At the vdW-DF-C09 level, Au3NbS2Se2 (space group Cmm2) shows a cell volume per atom of 26.2 Å³ per atom.
At the HSE06+SOC level, electron carriers in arsenopyrite-type RuAsS shows a Seebeck coefficient α for a doping density of 1e+18/cm³ at room temperature of -569 μV/K, a Seebeck coefficient α for a doping density of 1e+19/cm³ at room temperature of -372 μV/K, a Seebeck coefficient α for a doping density of 1e+20/cm³ at room temperature of -186 μV/K and a Seebeck coefficient α for a doping density of 1e+21/cm³ at room temperature of -72 μV/K.
According to r2SCAN, amorphous Zr57Co43 (remark: a learned potential made the glass) has a density of 7.389 g/cc, a CN_avg of 12.273, an average bond distance of 2.927 Å and a ΔE_form of -0.091 eV/atom.
According to r2SCAN, DyMn2Ge2 (space group #139) (remark: 4f moments left out) has a slope of ln(magnetic moment) vs. ln(volume) of 0.71 and a bulk modulus of 86.2 GPa.